Simulation summary

WNi2Pt6 (C2/m) was studied in DFT-r2SCAN, where its mean W Bader volume equals 12.5 Å3, its mean Ni Bader volume equals 10.3 Å3 and its mean Pt Bader volume equals 15.9 Å3.
Within r²SCAN+rVV10, AsMnSe₄ (C2/m) is found to have a Mn local moment of 3.05 μ_B.
TaMoCN (R-3m) was studied in TPSS, where its density of states within about 0.2 eV of the Fermi energy equals 0.384 states/eV per atom.
Within DFT-r2SCAN, SrSi6 (Cmcm) is found to have a ΔEf of -0.1 eV per atom.
GaGe₂SbTe₆ (P-31c) was studied in r²SCAN+rVV10, where its phonon thermal conductivity κph in the direction where it is highest, from the Boltzmann equation with r2SCAN at 300 K equals 1.70 W m⁻¹ K⁻¹.
La2Y3Mg (P-1) was studied in DFT-r2SCAN, where its elastic stiffness C11 equals 61.0 GPa, its elastic stiffness C12 equals 18.9 GPa, its elastic stiffness C13 equals 23.2 GPa, its elastic stiffness C22 equals 69.3 GPa, its elastic stiffness C23 equals 11.4 GPa and its elastic stiffness C33 equals 65.9 GPa.
HfN₄NbSc₂ (P2/m) was studied in DFT-r2SCAN, where its unscreened plasma frequency equals 5.64 eV, its root mean square (RMS) electron velocity on the Fermi surface equals 6.69 ×10⁵ m/s, its product of electrical resistivity ρ and carrier mean free path λ equals 11.0 ×10⁻¹⁶ Ω m², its ωp,min equals 4.94 eV, its largest principal value of ωp equals 6.22 eV and its ρ × λ (best axis) equals 9.54 ×10⁻¹⁶ Ω m².
KMgBi (P4/nmm) was studied in HSE06+SOC, where its intrinsic σ/τ along the a axis at 600 K equals 0.051 ×10¹⁸ per Ω m s, its intrinsic σ/τ along the a axis at 900 K equals 0.34 ×10¹⁸ per Ω m s and its c-axis electrical conductivity per relaxation time σ/τ of the undoped material at 900 K equals 0.21 ×10¹⁸ per Ω m s.
A neutral H interstitial in LaYPd2 (P4/mmm) (32-atom cell) was studied in DFT-PBEsol, where its density of states within about 0.4 eV of the Fermi energy equals 0.776 states/eV per atom.
Within DFT-r2SCAN, B₂HoOs (Pnma) is found to have an optical reflectivity R at 450 nm of 46 %, an optical reflectivity R at 550 nm of 47 %, an optical reflectivity R at 633 nm of 49 % and an optical reflectivity R at 650 nm of 49 %.
Within r²SCAN+rVV10, amorphous 67.9SnO₂–13.1In₂O₃–13.1ZnO–6Ga₂O₃ (mol%) (remark: a learned potential made the glass) is found to have a density d of 6.55 g/cm^3.
F₃Ir₂O₂ (C2/c) was studied in DFT-r2SCAN, where its unscreened plasma frequency equals 1.29 eV, its root mean square (RMS) electron velocity on the Fermi surface equals 1.46 ×10⁵ m/s, its product of electrical resistivity ρ and carrier mean free path λ equals 47.6 ×10⁻¹⁶ Ω m², its ωp,min equals 0.10 eV, its largest principal value of ωp equals 1.77 eV and its ρ × λ (best axis) equals 26.4 ×10⁻¹⁶ Ω m².
Within DFT-r2SCAN, a (110) slab of CuF₆Sb (Fm-3m) (terminated by 2 F over CuSbF₂) is found to have a surface energy σ of 0.3 J m-2.
CeH₄Ni (P2₁/m) was studied in DFT-r2SCAN, where its volume magnetization μ0M equals 0.21 T.
Within DFT-HSE06, MgAlGaHfO6 (R3) is found to have an average electron effective mass of 0.40 mₑ.
AgGdO (P4/nmm) was studied in HISS, where its polycrystalline shear wave velocity equals 1.920 km/s and its θD from elastic constants equals 237.8 K.
Within DFT-r2SCAN, AuCa₃Ga₃Ge₂ (P-62m) is found to have a worst-axis ρ0λ of 39.2 ×10⁻¹⁶ Ω m².
Electrons in BaLa2O4 (Fd-3m) was studied in HSE06+SOC, where its largest ratio of power factor to scattering time at 300 K equals 5.8 ×10¹⁰ W/(m K² s), its largest ratio of power factor to scattering time at 600 K equals 20 ×10¹⁰ W/(m K² s) and its largest ratio of power factor to scattering time at 900 K equals 40 ×10¹⁰ W/(m K² s).
Within DFT-r2SCAN, HfInPtRh (F-43m) is found to have a density of states at the Fermi energy including spin-orbit interaction of 0.51 per eV per atom.
Within DFT-r2SCAN, HgPdSm (P-62m) is found to have an unscreened plasma frequency of 3.38 eV, a root mean square (RMS) electron velocity on the Fermi surface of 3.76 ×10⁵ m/s, a product of electrical resistivity ρ and carrier mean free path λ of 17.6 ×10⁻¹⁶ Ω m², an ωp,min of 2.82 eV, a largest principal value of ωp of 4.29 eV and a ρ × λ (best axis) of 11.8 ×10⁻¹⁶ Ω m².
In the lab, Li0.5Fe0.5Cr2O4 (alloy, F-43m) shows a saturation moment per atom of 0.014 μB. LiFeCr4O8 (F-43m) was studied in r²SCAN+SOC, where its E_MAE equals -0.065 meV per magnetic atom and its spin magnetization μ₀M equals 0.08 T.
Ag₂CeSi₂ (I4/mmm) was studied in DFT-r2SCAN, where its occupation n_3p per Si atom equals 3.1 and its silicon 3p band centre (filled states only, Fermi level at zero) equals -3.31 eV.
Cl₃CoTl (P6₃/mmc) was studied in r²SCAN+U (remark: elastically unstable), where its ρ_calc equals 4.96 g/cm^3.
Within DFT-HSE06, an O dopant on a N site adjacent to a Ge dopant on an Al site in w-AlN is found to have a complex binding energy (energy cost of separating the pair) for Ge_Al⁺ + O_N⁺ -> (Ge_Al–O_N)²⁺ of -1.12 eV, a complex binding energy (energy cost of separating the pair) for Ge_Al⁻ + O_N⁺ -> (Ge_Al–O_N)⁰ of 2.29 eV and a complex binding energy (energy cost of separating the pair) for Ge_Al⁻ + O_N⁻ -> (Ge_Al–O_N)²⁻ of 1.85 eV.
NiO₂ (I4₁/amd) was studied in HISS (remark: doubtful), where its calculated direct gap Eg,dir equals 0.520 eV.
Cd₅Cl₁₂Ge (C2/m) was studied in r²SCAN+rVV10, where its conduction-band mass along the layers equals 0.49 mₑ, its conduction-band density-of-states effective mass equals 0.56 mₑ, its Nc at 300 K equals 1e+19 cm⁻³, its energy difference between the first and second conduction bands equals 0.61 eV, its hole mass equals 6.6 mₑ and its hole effective mass parallel to the layers equals 5.6 mₑ.
NiO₃Ti (P1) was studied in r²SCAN+U, where its K0 equals 200 GPa.
Within DFT-r2SCAN, Na₃PaS₄ (Cmmm) is found to have a Pa–S nearest-neighbor distance of 2.55 Å and a Na–S nearest-neighbor distance of 2.80 Å.
Within DFT-r2SCAN, CoFe₂Rh (P4/mmm) is found to have a modulus of elasticity in shear of 94.2 GPa, a Young's modulus of 245 GPa, a Poisson's coefficient ν of 0.30, a ρ_calc of 9.14 g/cm^3, an incompressibility K of 203 GPa and a universal anisotropic index of 0.86.
Within r²SCAN+DMFT at 600 K with U = 6.6 eV and a fixed double counting, paramagnetic, Fe₂Pt (I4/mmm) (u: 6.6, double counting: fixed, bands: r2scan, kelvin: 600) is found to have a paramagnetic DMFT band gap of 0.0 eV, a largest long-lived local moment of the paramagnet along a single axis from dynamical mean-field theory of 2.38 μ_B and a largest instantaneous local magnetic moment along one axis from DMFT of 2.67 μ_B.
Al₂BeSe₄ (I-4) was studied in DFT-r2SCAN, where its elastic stiffness C11 equals 78.6 GPa, its elastic stiffness C12 equals 38.9 GPa, its elastic stiffness C13 equals 36.2 GPa, its elastic stiffness C33 equals 82.2 GPa, its elastic stiffness C44 equals 43.8 GPa and its elastic stiffness C66 equals 47.7 GPa.
AsI₆MgRb (P312) was studied in r²SCAN+rVV10, where its calculated smallest direct gap equals 2.75 eV and its calculated SOC-corrected band gap equals 2.45 eV.